{"formula": "orthorhombic strontium palladium germanide Sr₂Pd₂Ge₃", "sg": "Cmcm, no. 63", "xc": "DFT (r2SCAN)", "plasma frequency [eV]": 2.64, "rms Fermi velocity [×10⁵ m/s]": 3.56, "resistivity times mean free path [×10⁻¹⁶ Ω m²]": 27.2, "lowest plasma frequency [eV]": 1.75, "highest plasma frequency [eV]": 3.08, "resistivity times mean free path along best axis [×10⁻¹⁶ Ω m²]": 21.1}
{"formula": "Ba4IrBr4", "sg": "C2/m", "xc": "r2SCAN+rVV10", "plasma frequency [eV]": 1.53, "rms Fermi velocity [×10⁵ m/s]": 2.94, "resistivity times mean free path [×10⁻¹⁶ Ω m²]": 63.6, "lowest plasma frequency [eV]": 0.43, "highest plasma frequency [eV]": 2.54, "resistivity times mean free path along best axis [×10⁻¹⁶ Ω m²]": 23.1}
{"formula": "skutterudite PrOs₄As₁₂", "xc": "DFT (r2SCAN)", "plasma frequency [eV]": 2.12, "rms Fermi velocity [×10⁵ m/s]": 2.50, "resistivity times mean free path [×10⁻¹⁶ Ω m²]": 31.6}
{"formula": "orthorhombic lanthanum bismuth selenide La₅Bi₄Se", "sg": "Immm, no. 71", "xc": "r2SCAN+rVV10", "plasma frequency [eV]": 2.53, "rms Fermi velocity [×10⁵ m/s]": 5.31, "resistivity times mean free path [×10⁻¹⁶ Ω m²]": 42.3, "lowest plasma frequency [eV]": 2.23, "highest plasma frequency [eV]": 2.69, "resistivity times mean free path along best axis [×10⁻¹⁶ Ω m²]": 37.9}
{"formula": "HfTa2Fe3", "sg": "P4/mmm", "xc": "DFT (r2SCAN)", "plasma frequency [eV]": 3.82, "rms Fermi velocity [×10⁵ m/s]": 3.89, "resistivity times mean free path [×10⁻¹⁶ Ω m²]": 14.6, "lowest plasma frequency [eV]": 2.92, "highest plasma frequency [eV]": 4.19, "resistivity times mean free path along best axis [×10⁻¹⁶ Ω m²]": 12.5}
{"formula": "orthorhombic lanthanum gallium nitride LaGaN", "sg": "Cmcm, no. 63", "xc": "DFT (r2SCAN)", "plasma frequency [eV]": 4.07, "rms Fermi velocity [×10⁵ m/s]": 7.11, "resistivity times mean free path [×10⁻¹⁶ Ω m²]": 22.5, "lowest plasma frequency [eV]": 1.74, "highest plasma frequency [eV]": 5.08, "resistivity times mean free path along best axis [×10⁻¹⁶ Ω m²]": 14.9}
{"formula": "Ba2Ag4Zn3In", "sg": "P-4m2", "xc": "DFT (r2SCAN)", "plasma frequency [eV]": 3.83, "rms Fermi velocity [×10⁵ m/s]": 5.40, "resistivity times mean free path [×10⁻¹⁶ Ω m²]": 19.7, "lowest plasma frequency [eV]": 3.18, "highest plasma frequency [eV]": 4.11, "resistivity times mean free path along best axis [×10⁻¹⁶ Ω m²]": 16.7}
{"formula": "HgBiAs", "sg": "P3m1", "xc": "r2SCAN+rVV10", "plasma frequency [eV]": 4.61, "rms Fermi velocity [×10⁵ m/s]": 9.01, "resistivity times mean free path [×10⁻¹⁶ Ω m²]": 22.6, "lowest plasma frequency [eV]": 4.31, "highest plasma frequency [eV]": 5.15, "resistivity times mean free path along best axis [×10⁻¹⁶ Ω m²]": 18.6}
{"formula": "monoclinic intermetallic TiNb", "sg": "P2₁/m, no. 11", "xc": "DFT (r2SCAN)", "plasma frequency [eV]": 3.01, "rms Fermi velocity [×10⁵ m/s]": 2.27, "resistivity times mean free path [×10⁻¹⁶ Ω m²]": 13.7, "lowest plasma frequency [eV]": 2.54, "highest plasma frequency [eV]": 3.37, "resistivity times mean free path along best axis [×10⁻¹⁶ Ω m²]": 11.6}
{"formula": "high-temperature LaIr₂Si₂", "xc": "DFT (r2SCAN)", "plasma frequency [eV]": 3.93, "rms Fermi velocity [×10⁵ m/s]": 4.44, "resistivity times mean free path [×10⁻¹⁶ Ω m²]": 15.2, "lowest plasma frequency [eV]": 2.23, "highest plasma frequency [eV]": 4.55, "resistivity times mean free path along best axis [×10⁻¹⁶ Ω m²]": 11.9}
{"formula": "orthorhombic vanadium manganese germanide V₂MnGe", "sg": "Ama2, no. 40", "xc": "DFT (r2SCAN)", "plasma frequency [eV]": 2.18, "rms Fermi velocity [×10⁵ m/s]": 2.50, "resistivity times mean free path [×10⁻¹⁶ Ω m²]": 28.1, "lowest plasma frequency [eV]": 1.99, "highest plasma frequency [eV]": 2.48, "resistivity times mean free path along best axis [×10⁻¹⁶ Ω m²]": 24.6}
{"formula": "tetragonal silver gallium sulfide AgGa₂S₄", "sg": "P4̄2m, no. 111", "xc": "DFT (r2SCAN)", "plasma frequency [eV]": 2.47, "rms Fermi velocity [×10⁵ m/s]": 2.99, "resistivity times mean free path [×10⁻¹⁶ Ω m²]": 25.5, "lowest plasma frequency [eV]": 1.09, "highest plasma frequency [eV]": 2.92, "resistivity times mean free path along best axis [×10⁻¹⁶ Ω m²]": 18.9}
{"formula": "hexagonal intermetallic LaCu₂Zn", "sg": "P6₃/mmc, no. 194", "xc": "DFT (r2SCAN)", "plasma frequency [eV]": 4.88, "rms Fermi velocity [×10⁵ m/s]": 5.26, "resistivity times mean free path [×10⁻¹⁶ Ω m²]": 12.0, "lowest plasma frequency [eV]": 3.14, "highest plasma frequency [eV]": 5.55, "resistivity times mean free path along best axis [×10⁻¹⁶ Ω m²]": 9.51}
{"formula": "cubic aluminum hafnium sulfide AlHf₄S₈", "sg": "F4̄3m, no. 216", "xc": "DFT (r2SCAN)", "plasma frequency [eV]": 2.30, "rms Fermi velocity [×10⁵ m/s]": 3.88, "resistivity times mean free path [×10⁻¹⁶ Ω m²]": 38.2}
{"formula": "tetragonal Ti₂Fe₂Rh₂InGa", "sg": "P4̄m2, no. 115", "xc": "DFT (r2SCAN)", "plasma frequency [eV]": 2.79, "rms Fermi velocity [×10⁵ m/s]": 3.39, "resistivity times mean free path [×10⁻¹⁶ Ω m²]": 23.5, "lowest plasma frequency [eV]": 2.70, "highest plasma frequency [eV]": 2.96, "resistivity times mean free path along best axis [×10⁻¹⁶ Ω m²]": 21.5}
{"formula": "monoclinic ordered TiTe₀.₅Se₁.₅", "sg": "Pm, no. 6", "xc": "r2SCAN+rVV10", "plasma frequency [eV]": 1.63, "rms Fermi velocity [×10⁵ m/s]": 3.10, "resistivity times mean free path [×10⁻¹⁶ Ω m²]": 63.1, "lowest plasma frequency [eV]": 0.64, "highest plasma frequency [eV]": 1.98, "resistivity times mean free path along best axis [×10⁻¹⁶ Ω m²]": 44.5}